Task: estimate the r²SCAN result for orthorhombic Au8 Hf3 In4 Zr5 (space group Amm2).
Answer: conventional cell volume 806.8 Å³ and number of formula units Z 2

Q: What does r2SCAN+rVV10 give for BeSiSb2 (space group I-42d)?
A: The conventional cell volume is 389.1 Å³, the number of formula units Z is 4 and the volume per atom is 24.32 Å³.

Q: What does LDA give for monoclinic Se4 Sn1 Zr1 (space group P2/m)?
A: The conventional cell volume is 149.3 Å³ and the number of formula units Z is 1.

Q: What does r2SCAN+rVV10 give for Cs2BiInCl6 (space group P21/c)?
A: The conventional cell volume (Z = 2) is 694.0 Å³.

Q: What does r²SCAN give for hexagonal Hf2 Sn1 (space group P6₃/mmc)?
A: The conventional cell volume is 127.9 Å³ and the number of atoms in the cell is 6.

Task: estimate the r2SCAN+U result for cavoite (CaV₃O₇).
Answer: conventional cell volume (44 atoms) 573.8 Å³ and volume per atom 13.04 Å³

Q: What does SevenNet-l3i5 (machine-learned potential) give for rhombohedral Ca1 Ge1 In4 O8 (space group R3m)?
A: The conventional cell volume (hexagonal axes, Z = 3) is 610.5 Å³.

Task: estimate the r²SCAN result for tetragonal Na2 S4 Sn1 Zn1 (space group I4̄).
Answer: conventional cell volume 392.3 Å³, number of atoms in the cell 16 and volume per atom 24.52 Å³